Compound	Space group	Case	Functional	Remark	Result
film of largely disordered CdZr on a-Al2O3, with 7 interfacial O atoms per nm²	-	-	r²SCAN with HSE06 band edges	a learned potential made the glass; doubtful	φBp 4.666 eV
rhombohedral Ni9ScMg2	No. 166	(0001)-plane biaxial strain: +1%	PBEsol	-	density of states within about 0.4 eV of the Fermi energy 1.065 states/eV per atom; spin polarisation in the vicinity of the Fermi level -14.14 %; maximum spin magnetic moment on a single atom 0.196 Bohr magnetons; strain energy per atom 2.019 meV/atom; average in-plane stress (σxx + σyy)/2 (tensile > 0) 2.939 GPa